First-principles data

Q: What does r²SCAN give for double perovskite Ba2ScTaO6 in Fm-3m?
A: The mass per unit volume is 7.09 g cm⁻³, the formation energy with respect to competing phases is -104 meV atom⁻¹ and the cohesive energy is 6.79 eV per atom.

Q: What does r2SCAN+U give for the cubic CrF6NaRb2(210) surface in Fm-3m?
A: The surface formation energy is 0.6 J/m2.

Q: What does HSE06 give for Al on Hf's site next to Ti on Hf's site in monoclinic HfO2 in P21/c?
A: The binding energy of the complex (E_F at midgap, positive means attraction) is 0.13 eV, the binding energy of the complex (E_F at the CBM, positive means attraction) is -0.20 eV and the binding energy of the complex (neutral defects, positive means attraction) is 0.16 eV.

Task: estimate the r²SCAN result for orthorhombic B10Ca2Ir in Pbam (remark: metallic, and in good metals electrons carry most of the heat).
Answer: Pugh ratio (K/G) 1.47, longitudinal sound velocity 8.44 km/s, speed of sound (transverse waves) 5.04 km/s, mean sound velocity v_m 5.58 km/s, Debye characteristic temperature 758 K and minimum lattice contribution to the thermal conductivity 2.1 W m-1 K-1

Q: What does r²SCAN give for Pt4GaSi in P4/mmm (remark: metallic, and in good metals electrons carry most of the heat)?
A: The electronic thermal conductivity from the Wiedemann–Franz law at 300 K is 250 W m-1 K-1, the Pugh ratio (K/G) is 2.97, the longitudinal sound velocity is 4.48 km/s, the speed of sound (transverse waves) is 2.16 km/s, the mean sound velocity v_m is 2.43 km/s, the Debye characteristic temperature is 288 K and the minimum lattice contribution to the thermal conductivity is 0.78 W m-1 K-1.

Task: estimate the r²SCAN result for cubic BeNiP in F-43m.
Answer: computed band gap 0.0 eV

Q: What does r2SCAN+rVV10 give for Pd5BiSe2 in I4/mmm?
A: The N(E_F) is 0.48 per eV per atom.

Task: estimate the r2SCAN+U result for CuPtTaO6 in P42nm.
Answer: ρλ along the worst axis 879 ×10⁻¹⁶ Ω m² and current spin polarization -100 %

Q: What does r²SCAN give for rhombohedral AuBaPd2 in R-3m?
A: The R(450 nm) is 50 %, the R(550 nm) is 51 %, the R(633 nm) is 53 % and the R(650 nm) is 54 %.

Task: estimate the HSE06 result for Cd at the Ag position in fischesserite Ag3AuSe2.
Answer: ε(+/0) − E_v 0.89 eV and E_c − ε(+/0) 0.00 eV

Task: estimate the r²SCAN result for orthorhombic LaO4P in Pnma.
Answer: m_e* (DOS) 13 m_0, effective density of states in the conduction band at 300 K 1.2e+21 per cm³, energy separation to the next conduction band 0.00 eV, hole effective mass m_h* 2.0 m_0, density-of-states mass m_d* for holes 3.1 m_0 and valence-band effective DOS at 300 K 1.4e+20 per cm³

Task: estimate the r²SCAN result for Fe13Si2 in C2/m.
Answer: mass per unit volume 7.53 g cm⁻³

Task: estimate the r2SCAN+rVV10 result for orthorhombic BPdRh in Pmmn.
Answer: mass per unit volume 9.95 g cm⁻³, cohesive energy 5.82 eV per atom and electronic DOS g(E_F) 0.307 per eV per atom

Q: What does r²SCAN give for triclinic ordered Sr1.5Ca1.5Ru2O7 in P1?
A: The shear modulus μ is 65.5 GPa, the modulus of elasticity is 173 GPa, the Poisson's coefficient ν is 0.32, the mass per unit volume is 5.55 g cm⁻³, the incompressibility K is 161 GPa and the A^U is 0.42.

Task: estimate the r2SCAN+rVV10 with HSE06 band edges result for C49 ZrSi2(010)/cubic BaTe(100) (remark: this method failed a lab check: a barrier's change between two metals on one substrate).
Answer: n-type barrier height 0.221 eV and p-type barrier height 1.82 eV

Q: What does r²SCAN give for B2 RuV in Pm-3m?
A: The orientation-averaged linear CTE (100 K) is 4.9 ppm/°C, the orientation-averaged linear CTE (200 K) is 7.0 ppm/°C, the orientation-averaged linear CTE (300 K) is 7.6 ppm/°C, the orientation-averaged linear CTE (400 K) is 7.9 ppm/°C, the orientation-averaged linear CTE (500 K) is 8.0 ppm/°C and the orientation-averaged linear CTE (700 K) is 8.1 ppm/°C.

Task: estimate the r²SCAN result for tetragonal AgLa2Mg in P4/mmm.
Answer: site-projected magnetic moment of La 0.12 μ_B

Task: estimate the r²SCAN result for monoclinic Ga2MgO4 in Cm.
Answer: formation energy relative to the convex hull 12 meV atom⁻¹, cohesive energy 5.06 eV per atom and mass per unit volume 5.32 g cm⁻³
In the lab, Ga2MgO4 (inverse spinel, Fd-3m) shows a density of 5.33 g/cm³.

Task: estimate the PET-MAD-S 1.6 (machine-learned potential) result for NaBaLaBr6 in P3 (+1% biaxial strain in the (0001) plane).
Answer: cell volume per atom 31 Å^3/atom

Task: estimate the r2SCAN+rVV10 result for an amorphous solid of 50.0% SiO2, 50.0% Na2O by moles (remark: a learned potential made the glass; the cells have voids).
Answer: longitudinal acoustic velocity 4.60 km/s and shear-wave velocity V_S 2.61 km/s

Task: estimate the r2SCAN+rVV10 result for AgTaTe2 in P63mc.
Answer: bulk modulus K 76 GPa

Task: estimate the B3LYP result for orthorhombic ordered Cd0.5Hg0.5S0.5Se0.5 in Ima2 (biaxial ε_∥ = +3%, (001) plane).
Answer: computed direct band gap 1.007 eV

Q: What does HSE06+SOC give for In0.875Al0.125As/AlSb on InP0.6875Sb0.3125(001)?
A: The conduction band offset ΔE_c (positive if lower in In0.875Al0.125As) is 1.20 eV, the valence band offset ΔE_v (positive if lower in AlSb) is -0.270 eV, the computed E_g(In0.875Al0.125As) is 0.487 eV and the computed E_g(AlSb) is 1.42 eV.

Q: What does r²SCAN give for the orthorhombic AsCaCu(410) surface in Pnma?
A: The surface formation energy is 0.7 J/m2.